First-principles data

compound  symmetry  theory  span between the two doping limits [eV]
CdAl4Sb4S  R3m  derived from HSE06, and from the study of doping limits (r²SCAN+rVV10, against HSE06's band edges)  0.74
K₂₇Li₅Si₃₂  P1  derived from HSE06, and from the study of doping limits (r²SCAN, against HSE06's band edges)  0.80